DFT results

- HfPb2GeO8 (Cmm2): PET-OMat-S (machine-learned potential) lowest optical phonon at the zone centre (negative if imaginary) 69.94 cm⁻¹, mean lattice thermal conductivity at 300 K 8.840 W/(m K), mean lattice thermal conductivity at 300 K with a single isotope of each element 8.876 W/(m K)
- Ag2PtF8 (C2/m): r2SCAN elastic constant (C44) 6.8 GPa, elastic constant (C55) 6.9 GPa, elastic constant (C66) 9.4 GPa, elastic constant (C15) 12.1 GPa, elastic constant (C25) 5.8 GPa, elastic constant (C35) 8.6 GPa